Simulation summary

Task: estimate the PBEsol result for ordered MgSi0.5Ge0.5Sb2 (I-4, #82).
Answer: reciprocal of the direction-averaged inverse hole effective mass 0.123 mₑ, modulus of rigidity (Hill average) 18.42 GPa, isotropic Young's modulus in the Voigt–Reuss–Hill (VRH) scheme 48.63 GPa, highest Gamma-point phonon wavenumber of the calculated cell 329.4 cm-1, mixing energy relative to MgGeSb2 and MgSiSb2 in the I-42d structure -0.438 meV atom⁻¹ and Poisson's ratio (Voigt–Reuss–Hill average) 0.320

Q: What does PBEsol give for ordered LiTe0.5S1.5 (Cc, #9)?
A: The reciprocal of the direction-averaged inverse hole effective mass is 0.604 mₑ.

Task: estimate the r2SCAN+D4 result for ordered Cd0.25Hg0.25Zn0.5Te (P-4m2, #115).
Answer: reciprocal of the direction-averaged inverse hole effective mass 0.163 mₑ

Q: What does OFR2 give for the strontium phosphide SrP4 (P21/c, #14)?
A: The reciprocal of the direction-averaged inverse hole effective mass is 0.475 mₑ.

Q: What does LDA give for MgPb3Se2Te2 (Cmm2, #35) (remark: doubtful)?
A: The reciprocal of the direction-averaged inverse hole effective mass is 0.138 mₑ.

Task: estimate the PBEsol result for MgZnSeTe (R3m).
Answer: reciprocal of the direction-averaged inverse hole effective mass 0.249 mₑ, modulus of rigidity (Hill average) 18.14 GPa, isotropic Young's modulus in the Voigt–Reuss–Hill (VRH) scheme 48.42 GPa, c11 81.31 GPa and c12 37.49 GPa

Q: What does mBEEF give for Te2SeSO8 (Cm) (-1.6% uniaxial strain along [100])?
A: The reciprocal of the direction-averaged inverse hole effective mass is 3.359 mₑ.